Computed values

Task: estimate the r2SCAN meta-GGA result for PTaO4 (space group Cmmm).
Answer: unit-cell volume (12 atoms) 113.8 Å³

Q: What does r2SCAN meta-GGA give for Ba3Cd (space group Cmcm)?
A: The unit-cell volume (Z = 4) is 840.5 Å³.

Task: estimate the r2SCAN meta-GGA result for Pb3SnTi2O9 (space group Cmmm).
Answer: unit-cell volume 381.4 Å³ and number of formula units Z 2

Q: What does r2SCAN meta-GGA give for BaAl4 (space group Cmcm)?
A: The unit-cell volume is 477.8 Å³ and the number of formula units Z is 4.

Q: What does revPBE give for ScGaIn2O6 (space group R3)?
A: The unit-cell volume (hexagonal axes) is 367.2 Å³, the number of atoms in the cell is 30 and the volume per atom is 12.24 Å³.

Task: estimate the DFT (PBE) result for AlBP2 (space group P3m1).
Answer: unit-cell volume 64.61 Å³ and number of atoms in the cell 4

Task: estimate the HISS result for YNiRh (space group P-6m2).
Answer: unit-cell volume 53.67 Å³ and number of formula units Z 1

Task: estimate the DFT (PBE) result for VSiC2 (space group R3m).
Answer: unit-cell volume (hexagonal axes, Z = 3) 132.8 Å³

Task: estimate the HSE06 hybrid DFT result for A15 V3Si (space group Pm-3n).
Answer: unit-cell volume 101.5 Å³, number of formula units Z 2 and volume per atom 12.69 Å³

Task: estimate the SevenNet-0 (machine-learned potential) result for LuPt2Al2 (space group P4/nmm).
Answer: unit-cell volume 181.2 Å³ and number of atoms in the cell 10

Q: What does MACE-MPA-0 (machine-learned potential) give for BaLaNaS3 (space group Cmcm)?
A: The unit-cell volume (Z = 4) is 666.8 Å³.

Task: estimate the LDA+U result for KBiPb2O6 (space group I-42m).
Answer: unit-cell volume 284.9 Å³ and number of formula units Z 2